Calculations on Ca3Al2Si3O12 (Ia-3d) with r2SCAN meta-GGA yield a binding energy per atom relative to free atoms of 6.39 eV atom⁻¹.
With r2SCAN meta-GGA, we obtain for a Chevrel-phase AgMo$_{6}$S$_{8}$(10$\bar{1}$1) slab (top layer Ag, then S and, on the other side, top layer S, then MoS) a surface energy averaged over both terminations of 0.52 J/m2 and a tensile surface stress averaged over both faces and all in-plane directions of -1.3 N/m.
Calculations on BiGa$_{2}$BO$_{6}$ (C2/c, No. 15) with r2SCAN meta-GGA yield a volumetric mass density of 6.26 g cm⁻³.
With r²SCAN+U, we obtain for La$_{3}$CoAl$_{2}$O$_{9}$ (P$\bar{3}$m1, No. 164) a formation energy per atom of -3.32 eV atom⁻¹.
With r²SCAN+rVV10 shifted to the HSE06 gap, we obtain for ScSBr (Pmmn, No. 59) a refractive index along the a axis at 589 nm of 2.45, a refractive index along the b axis at 589 nm of 2.51 and a refractive index for 589 nm light polarised parallel to the c-axis of 2.29.
Calculations on InGa$_{4}$S$_{7}$ (Pmn2$_{1}$, No. 31) with r²SCAN+rVV10 shifted to the HSE06 gap yield a calculated excess of the optical onset over the energy gap of 0.05 eV, an E$_{onset}$ (direct absorption, α = 10/μm) of 2.80 eV, a direct absorption coefficient at 589 nm of 3.1 per μm and a theoretical maximum power conversion efficiency of a 0.5 μm thick solar cell from direct absorption of 24.4 %.
With PET-OMat-S (machine-learned potential), we obtain for Zn$_{5}$Hg$_{3}$S$_{8}$ (P3m1, No. 156) (on the lattice of Cd5Hg3S8) a lowest zone-center optical phonon frequency (negative if imaginary) of 20.10 1/cm.
With r2SCAN meta-GGA, we obtain for B2 MgAu an Eliashberg coupling constant λ of 0.39, a relative contribution of the three lowest phonon branches to λ of 84 %, a T$_{c}$ of 0.13 K, an anisotropic T$_{c}$ of 0.21 K, a T$_{c}$^McMillan of 0.14 K and a critical temperature T$_{c}$ estimated with the Allen–Dynes equation of 0.15 K.